{"compound": "V3Cr5", "space_group": "P4/mmm", "system": "(110) surface, 8.1 Å film", "method": "DFT (LDA)", "work function [eV]": 4.7}
{"compound": "monoclinic Al6CoFe5 (010)", "space_group": "P2/m", "system": "outermost layer 3 Fe, subsurface 3 Al", "method": "DFT (r2SCAN)", "work function [eV]": 4.2}
{"compound": "CaRu2Al10", "space_group": "Cmcm", "system": "(111) surface, ending in Ca0.5Al (out of CaAl) over Al", "method": "DFT (r2SCAN)", "work function [eV]": 3.9}
{"compound": "monoclinic AlCu2Se2S (001)", "space_group": "Cc", "system": "outermost layer Cu, subsurface CuAl", "method": "DFT (r2SCAN)", "work function [eV]": 5.2}
{"compound": "La4ZnGa3", "space_group": "I4/mmm", "system": "(001) surface, ending in half a plane of ZnGa over 2 La", "method": "DFT (r2SCAN)", "work function [eV]": 3.9}
{"compound": "trigonal Zr6N (01-13)", "space_group": "P-3m1", "method": "DFT (r2SCAN)", "work function [eV]": 3.8}
{"compound": "Mo5SiB2 (T2)", "system": "(102) surface plane", "method": "DFT (r2SCAN)", "work function [eV]": 4.4}
{"compound": "tetragonal Al4GaN2P3 (100)", "space_group": "I-4m2", "system": "5.4 Å thick film", "method": "DFT-PBEsol", "work function [eV]": 4.7}
{"compound": "TaPtZn2", "space_group": "P4mm", "system": "(110) surface, 6.0 Å film", "method": "vdW-DF3-opt1", "work function [eV]": 4.7}
{"compound": "Zr5CoSb3", "space_group": "P63/mcm", "system": "(10-10) surface, ending in Sb over Zr", "method": "DFT (r2SCAN)", "work function [eV]": 4.2}
{"compound": "tetragonal TmS2 (111)", "space_group": "P4/nmm", "method": "r2SCAN+rVV10", "work function [eV]": 4.7}
{"compound": "hexagonal InHf2N (10-11)", "space_group": "P6_3/mmc", "system": "outermost layer In, subsurface Hf", "method": "DFT (r2SCAN)", "work function [eV]": 3.8}